We ran scqubits on BiPb3 (space group Pm-3m) (resistance: 4, gap: 1.91) and found that its limiting temperature of the qubit is 1.3 K and its common logarithm of the relaxation time in μs that quasiparticles allow at 0.5 K is 14.1.